r²SCAN predicts that Ni4PtU (F-43m) has a net moment per formula unit of 0.16 μB.

r²SCAN gives BaO6RhTe (P312) a net moment per formula unit of 0.00 μB.

r²SCAN predicts that AlMnNi2 (Fm-3m) has a net moment per formula unit of 4.79 μB.

GGA-PBEsol predicts that AlCo5Nb2 (C222) (remark: another spin order may be lower) has a net moment per formula unit of 1.57 μB.

r²SCAN gives Bi8Rh7Zr8 (F-43m) a net moment per formula unit of 0.00 μB.

r²SCAN gives AuLaO2 (Pbcm) a net moment per formula unit of 0.00 μB.

r²SCAN predicts that BeN2Si (P-4m2) has a net moment per formula unit of 0.00 μB.

GGA-PBEsol gives Fe2MnNb3 (P4/mmm) (remark: another spin order may be lower) a net moment per formula unit of 1.76 μB.

r²SCAN+rVV10 gives Ag16CuS24Sn8Te8Zn7 (Cm) a net moment per formula unit of 0.00 μB.

mBJ gives CaCoF4 (Cmmm) (remark: other calculations of this phase find no net moment) a net moment per formula unit of 3.0 μB.

r²SCAN+rVV10 predicts that LiCuAl2Se4 (P2221) has a net moment per formula unit of 0.00 μB.

r²SCAN+rVV10 predicts that As2Li2Mg (P31m) has a net moment per formula unit of 0.00 μB.